crystal & space group & case & functional & remark & result & experiment \\
\hline
triclinic BaCu$_{2}$Sb$_{2}$Se$_{6}$ & P$\bar{1}$ & - & r2SCAN+rVV10 & - & elastic constant (C45) 0.3 GPa; elastic constant (C46) -0.8 GPa; elastic constant (C56) 0.6 GPa & - \\
Ni2Cu3 & R-3m & - & r²SCAN & - & field gradient Vzz (Ni) -1.68 ×10²¹ V/m²; field gradient's asymmetry (Ni) 0.00; quadrupole coupling size (Ni) 6.60 MHz; highest NQR line (Ni) 3.30 MHz & - \\
tetragonal Gd$_{4}$Si$_{2}$O$_{7}$S$_{3}$ & I4$_{1}$/amd & - & r2SCAN shifted to the HSE06 gap & - & refractive index at 589 nm (across c) 2.23; refractive index at 589 nm (along c) 2.24 & - \\
(01$\bar{1}$2) rhombohedral TlMg$_{24}$Cd$_{7}$PS$_{31}$ surface & R3m & - & r²SCAN & - & surface energy 0.6 J/m² & - \\
tetragonal ZrSnTe & P4/nmm & Te 3d5/2 core level & HSE06 & - & binding energy from the Fermi level 570.20 eV & - \\
ScAuGa & Pnma & - & r²SCAN & - & mean Bader basin volume (Sc) 11.5 Å³; mean Bader basin volume (Au) 26.8 Å³; mean Bader basin volume (Ga) 16.6 Å³ & - \\
monoclinic Ba$_{3}$MgIn$_{3}$ & C2/m & - & r²SCAN & - & mean Bader charge (Ba) 1.13 e; mean Bader charge (Mg) 1.04 e; mean Bader charge (In) -1.48 e & - \\
orthorhombic Ra$_{2}$Cd(PO$_{4}$)(P$_{2}$O$_{7}$) & Imm2 & - & r²SCAN & - & volume 15 Å³ per atom & - \\
monoclinic Ni$_{2}$PtCu$_{2}$Zn$_{2}$ & C2/m & - & r²SCAN & - & mean Bader charge (Ni) 0.03 e; mean Bader charge (Pt) -0.80 e; mean Bader charge (Cu) 0.00 e; mean Bader charge (Zn) 0.37 e & - \\
I-42d MgSiAs2(100) on Fm-3m HfO2(111) & - & - & r2SCAN+rVV10 with HSE06 band edges & - & valence offset (film less substrate) 3.48 eV; conduction offset (film less substrate) -0.19 eV & - \\
orthorhombic CaU$_{3}$P$_{4}$ & Cmmm & - & r²SCAN & - & absorption of a small sphere in water (400 to 700 nm) 11 μm²/μm³; absorption of a small sphere in water (700 to 1350 nm) 8.0 μm²/μm³ & - \\
K3OBr & Pm-3m & - & r2SCAN+rVV10 & has imaginary modes & most imaginary phonon frequency -21 cm-1; highest phonon frequency 346 cm-1; highest longitudinal phonon frequency at gamma 346 cm-1 & - \\
Ba2Ag2CoO2Se2 & I4/mmm & - & r²SCAN & without LO-TO splitting & highest zone-center phonon 372 cm⁻¹ & - \\
orthorhombic CuCdPdO$_{4}$ & Imma & - & r2SCAN+U & - & Curie Weiss temperature -2.4 K & - \\
tetragonal Pd$_{5}$TlAs & P4/mmm & - & r²SCAN & - & formation energy -0.4 eV per atom & - \\
TaNb2W8 & C2/m & - & MACE-MPA-0 (machine-learned potential) & - & formation energy -0.1 eV per atom & - \\
cubic CaSnF$_{6}$ & Fm$\bar{3}$m & - & HSE06 & - & computed band gap 8.1 eV & - \\
NaErO2 & C2/c & C on O's site, site 8f at 0.21 0.44 0.21 & r2SCAN with HSE06 band edges & 4f levels left out & transition level above valence band (+4/+3) 2.01 eV; transition level below conduction band (+4/+3) 3.86 eV; transition level above valence band (-1/-2) 4.34 eV; transition level below conduction band (-1/-2) 1.53 eV & - \\
TaNbCu2Al2 & Amm2 & - & r²SCAN & - & resistivity times mean free path along worst axis 36.6 ×10⁻¹⁶ Ω m² & - \\
orthorhombic scandium oxychloride & Pmmn & sheet, 1-layer & SevenNet-l3i5+D3(BJ) (machine-learned potential) & - & cleavage energy 0.2 J/m² & - \\
monoclinic C$_{16}$H$_{16}$CdO$_{10}$S & C2 & - & r2SCAN+rVV10 shifted to the HSE06 gap & - & refractive index at long wavelengths 1.75; electronic permittivity 3.05; refractive index at 589 nm 1.79; birefringence at long wavelengths 0.110; birefringence at 589 nm 0.114; Abbe number 25 & - \\
(0001) trigonal Ba$_{3}$Ta$_{2}$VO$_{9}$ surface & P$\bar{3}$m1 & outermost layer half a layer of V, subsurface Ba & r2SCAN+U & - & empty surface states below conduction bottom 0.52 eV; tensile surface stress averaged over directions -1.0 N/m & - \\
Cr2UTcO8 & Cmmm & - & r2SCAN+U & - & computed least direct gap 0.30 eV; computed band gap with spin-orbit coupling 0.08 eV & - \\
SrCoRhAs2 & I-4m2 & - & r²SCAN & - & field gradient Vzz (Sr) -1.97 ×10²¹ V/m²; field gradient's asymmetry (Sr) 0.03; quadrupole coupling size (Sr) 14.5 MHz; highest NQR line (Sr) 2.42 MHz; field gradient Vzz (Co) 0.99 ×10²¹ V/m²; field gradient's asymmetry (Co) 0.03 & - \\
rhombohedral Ti$_{13}$Ir$_{8}$Al$_{9}$ & R3m & - & r²SCAN & - & states at Fermi level with spin-orbit coupling 0.06 per eV per atom; cohesive energy with spin-orbit coupling 5.71 eV/atom & - \\
orthorhombic NiPd$_{3}$Cu$_{4}$ & Immm & - & r2SCAN + SOC & - & spin magnetisation 0.09 T & - \\
orthorhombic NaFeTiO$_{4}$ & Pmc2$_{1}$ & - & r2SCAN+U & - & energy above hull 8 meV/atom; density 4.33 g/cm³ & NaFeTiO4 (Pnma): density 4.339 g/cm³ (X-ray density, X-ray diffraction) \\
Rb2CaP2O6 & R-3m & - & HSE06 & - & computed band gap 6.4 eV & - \\
cubic Sc$_{3}$Al$_{5}$O$_{12}$ & Ia$\bar{3}$d & - & r²SCAN & - & bulk over shear modulus 1.73; longitudinal sound speed 9.43 km/s; transverse sound speed 5.39 km/s; mean sound speed 5.99 km/s; Debye temperature 829 K; minimum lattice thermal conductivity 2.4 W/(m K) & - \\
Sn2Ge3SeTe4 & R3m & (11-20) surface, 8.7 Å film & LDA & doubtful: it includes the strain energy of another functional's geometry & surface energy 0.4 J/m² & - \\
film of Nb$_{2}$GaC(0001) on TiN(100) & - & - & r2SCAN+rVV10 & - & work of separation 2.98 J/m²; shortest distance across 2.21 Å; contact potential 2.08 eV & - \\
monoclinic C$_{4}$H$_{12}$N$_{6}$ & P2$_{1}$/c & - & r2SCAN+rVV10 & - & hole mass (along b) 1.4 m_e; hole mass (along a) 4.8 m_e & - \\